First-principles data

hexagonal ScB2(0001)/rhombohedral MoS2(0001) stack
functional: r2SCAN+rVV10
remark: this method failed a lab check: work of separation
work of separation: 2.87 J/m²

tetragonal LaCuAl3 (space group No. 107)
functional: r²SCAN
net moment: 0.0 μB per atom

tetragonal Hf2WN3 (space group No. 139)
functional: SevenNet-l3i5 (machine-learned potential)
lowest optical phonon at the zone centre (negative if imaginary): -192.7 cm⁻¹

rhombohedral Sr6CdHf(BO3)6 (space group No. 148), at 600 kelvin
functional: r²SCAN
lattice thermal conductivity: 1.1 W/(m K)
isotopically pure lattice thermal conductivity: 1.1 W/(m K)
lattice thermal conductivity in 100 nm grains: 1.0 W/(m K)
lattice thermal diffusivity: 0.37 mm²/s
isochoric heat capacity: 2.86 MJ/(m³ K)
heat capacity weighted anharmonic linewidth percent of frequency: 7.9